First-principles data

Calculations on a chemically disordered alloy of Sn0.938Mn0.062S (space group Pnma) with r2SCAN+rVV10 yield a heat of mixing of 27.7 meV/atom, a mixing enthalpy interaction parameter of 0.946 eV per shared site, a net spin magnetic moment per atom of 0.00 μB per atom, a volumetric mass density of 5.01 g cm⁻³ and a relative excess volume V^E/V_Vegard of 1.2 %.